According to r2SCAN, TiNb₅C₆ (C2/m) has a single-crystal elastic constant C46 of 34.3 GPa.
At the r2SCAN level, the YCuZn (001) surface (C2/m) (top layer YCu, then Zn) shows a work function φ of 3.12 eV.
According to r2SCAN, RhPtZn₃Sn₂ (P6₃/mmc) has a reflectivity at 450 nm of 50 %, a reflectivity at 550 nm of 48 %, a reflectivity at 633 nm of 52 % and a reflectivity at 650 nm of 52 %.
At the r2SCAN level, CsHgAsO4 (P-1) shows a Vzz(Cs) of -6.63 ×10²¹ V/m², an EFG asymmetry parameter η at the Cs site of 0.78, a Cs quadrupolar coupling constant CQ (absolute value) of 0.550 MHz, a highest ν_NQR(Cs) of 0.110 MHz, a Vzz(As) of -8.04 ×10²¹ V/m² and an EFG asymmetry parameter η at the As site of 0.94.
At the r2SCAN level, Sr₂PtGe₃ (Pmm2) shows a bulk modulus of 61 GPa.
At the r2SCAN level, ScBeB4 (Cmmm) shows a formation enthalpy of -0.53 eV/atom.
According to r²SCAN+rVV10, the (001) surface of Ag2Ga2Te3S (C2) (ending in Te over Ga and, on the other side, ending in Ag over Te) has a mean surface energy γ of 0.46 J/m2 and a mean direction-averaged surface stress (tensile positive) of 0.2 N/m.
According to r²SCAN+rVV10, Na3TlCl4 (Pmmm) has an energy separation between the two highest valence bands of 1.93 eV.
At the r2SCAN level, SrMgZn₂Ga (I4mm) shows a Vzz(Sr) of 1.39 ×10²¹ V/m², an EFG asymmetry parameter η at the Sr site of 0.00, a Sr quadrupolar coupling constant CQ (absolute value) of 10.3 MHz, a highest ν_NQR(Sr) of 1.71 MHz, a Vzz(Mg) of -0.31 ×10²¹ V/m² and an EFG asymmetry parameter η at the Mg site of 0.00.
At the r2SCAN level, Ba2Co2Ge2C (P-1) shows a single-crystal elastic constant C45 of 0.5 GPa, a single-crystal elastic constant C46 of 5.9 GPa and a single-crystal elastic constant C56 of -3.1 GPa.
According to PBE+U, KV₄O₁₀ (Cmcm) has a formation enthalpy of -2.40 eV/atom.
According to r2SCAN, KSi2O4(OH) (C2/m) has a formation enthalpy of -2.58 eV/atom.